{"compound": "trigonal Bi1 P1 Si1", "space_group": "P3m1", "method": "r²SCAN+rVV10", "absorption cross section per unit volume of a small sphere in water from 400 to 700 nm [μm²/μm³]": 12, "absorption cross section per unit volume of a small sphere in water from 700 to 1350 nm [μm²/μm³]": 11}
{"compound": "rhombohedral Au6 Sn1 Zn12", "space_group": "R-3m", "method": "DFT (r2SCAN)", "absorption cross section per unit volume of a small sphere in water from 400 to 700 nm [μm²/μm³]": 8.9, "absorption cross section per unit volume of a small sphere in water from 700 to 1350 nm [μm²/μm³]": 2.2}
{"compound": "rhombohedral Co1 V3 Zr2", "space_group": "R-3m", "method": "DFT (r2SCAN)", "absorption cross section per unit volume of a small sphere in water from 400 to 700 nm [μm²/μm³]": 12, "absorption cross section per unit volume of a small sphere in water from 700 to 1350 nm [μm²/μm³]": 2.8}
{"compound": "orthorhombic Co2 Hf2 Nb1", "space_group": "Immm", "method": "DFT (r2SCAN)", "absorption cross section per unit volume of a small sphere in water from 400 to 700 nm [μm²/μm³]": 12, "absorption cross section per unit volume of a small sphere in water from 700 to 1350 nm [μm²/μm³]": 3.6}